Simulation summary

[DFT-r2SCAN] CrOSe2U (C2/m): nearest neighbours (Cr–O) = 2.02 Å, nearest neighbours (U–O) = 2.36 Å, nearest neighbours (Cr–Se) = 2.54 Å
[r²SCAN+rVV10] potassium cerium neptunium sulfide (K3CeNp3S8) (R-3m): nearest neighbours (Np–S) = 2.79 Å, nearest neighbours (Ce–S) = 2.80 Å, nearest neighbours (K–S) = 3.20 Å
[DFT-r2SCAN] Ba-Ga-Sn compound Ba4GaSn (P-1): nearest neighbours (Ga–Ga) = 2.56 Å, nearest neighbours (Ba–Ga) = 3.45 Å, nearest neighbours (Ba–Sn) = 3.52 Å
[DFT-r2SCAN] Zr-Pd-Zn compound Zr5PdZn4 (P4/mmm): nearest neighbours (Zr–Zn) = 2.88 Å, nearest neighbours (Zr–Pd) = 2.89 Å
[DFT-r2SCAN] ytterbium tin germanide (Yb2SnGe2) (P4/mbm): nearest neighbours (Ge–Ge) = 2.50 Å, nearest neighbours (Sn–Ge) = 2.93 Å, nearest neighbours (Yb–Ge) = 3.01 Å
[DFT-r2SCAN] Ti-V-Pd compound TiVPd (P4/nmm): nearest neighbours (V–V) = 2.55 Å, nearest neighbours (Ti–Pd) = 2.60 Å
[r²SCAN+rVV10] Sr2La4Sb3O2 (I4/mmm): nearest neighbours (La–O) = 2.50 Å, nearest neighbours (Sr–O) = 2.54 Å, nearest neighbours (La–Sb) = 3.27 Å, nearest neighbours (Sr–Sb) = 3.40 Å
[DFT-r2SCAN] Zr8C3Bi2N3 (P-3m1): nearest neighbours (Zr–C) = 2.26 Å, nearest neighbours (Zr–N) = 2.29 Å, nearest neighbours (Zr–Bi) = 3.12 Å
[DFT-r2SCAN] Y-Ag-Sn compound Y2Ag3Sn (Fmmm): nearest neighbours (Ag–Ag) = 2.71 Å, nearest neighbours (Ag–Sn) = 2.74 Å, nearest neighbours (Y–Ag) = 3.20 Å
[r²SCAN+rVV10] francium thallium bromide (FrTlBr2) (R-3m): nearest neighbours (Tl–Br) = 3.35 Å, nearest neighbours (Fr–Br) = 3.63 Å
[DFT-r2SCAN] BaNb2O6 (C2/m): nearest neighbours (Nb–O) = 1.81 Å, nearest neighbours (Ba–O) = 2.66 Å
[DFT-r2SCAN] Ca3Cu2 (P4/mbm): nearest neighbours (Cu–Cu) = 2.44 Å, nearest neighbours (Ca–Cu) = 3.10 Å
[DFT-r2SCAN] Pd-Pt-Zn compound Pd3PtZn6 (P21/m): nearest neighbours (Pt–Zn) = 2.57 Å, nearest neighbours (Pd–Zn) = 2.59 Å, nearest neighbours (Zn–Zn) = 2.63 Å
[DFT-r2SCAN] Ba-Ni-Rh-Ga compound Ba2NiRhGa6 (R-3m): nearest neighbours (Ni–Ga) = 2.43 Å, nearest neighbours (Rh–Ga) = 2.45 Å, nearest neighbours (Ba–Ga) = 3.44 Å
[DFT-r2SCAN] melilite-type Be2O7Pr2Si: nearest neighbours (Be–O) = 1.57 Å, nearest neighbours (Si–O) = 1.64 Å, nearest neighbours (Pr–O) = 2.37 Å
[DFT-r2SCAN] sodium terbium bismuth sulfide (Na3TbBi2S6) (C2/m): nearest neighbours (Tb–S) = 2.77 Å, nearest neighbours (Bi–S) = 2.82 Å, nearest neighbours (Na–S) = 2.91 Å
[DFT-r2SCAN] Ta-Cr-Mn compound Ta5Cr4Mn (P4/mmm): nearest neighbours (Ta–Mn) = 2.65 Å, nearest neighbours (Ta–Cr) = 2.67 Å
[DFT-r2SCAN] Cd2Na2O6Po (C2/m): nearest neighbours (Po–O) = 2.06 Å, nearest neighbours (Cd–O) = 2.29 Å, nearest neighbours (Na–O) = 2.44 Å
[DFT-r2SCAN] TiNbGaC (P63mc): nearest neighbours (Ti–C) = 2.10 Å, nearest neighbours (Nb–C) = 2.19 Å, nearest neighbours (Ti–Ga) = 2.80 Å
[r²SCAN+U] farringtonite-type cobalt orthophosphate: nearest neighbours (P–O) = 1.53 Å, nearest neighbours (Co–O) = 1.98 Å
[r²SCAN+rVV10] francium technetium chloride (Fr2TcCl6) (Fm-3m): nearest neighbours (Tc–Cl) = 2.37 Å, nearest neighbours (Fr–Cl) = 3.66 Å
[r²SCAN+rVV10] C6H16In2N2Se5 (C2/c): nearest neighbours (N–H) = 1.03 Å, nearest neighbours (H–C) = 1.09 Å, nearest neighbours (Se–Se) = 2.40 Å, nearest neighbours (H–Se) = 2.41 Å, nearest neighbours (In–Se) = 2.58 Å
[r²SCAN+rVV10] potassium mercury indium sulfide (KHg2InS4) (I222): nearest neighbours (Hg–S) = 2.36 Å, nearest neighbours (In–S) = 2.48 Å, nearest neighbours (K–S) = 3.39 Å
[DFT-r2SCAN] AmK2O12Te3 (R-3m): nearest neighbours (Te–O) = 1.88 Å, nearest neighbours (Am–O) = 2.19 Å, nearest neighbours (K–O) = 3.02 Å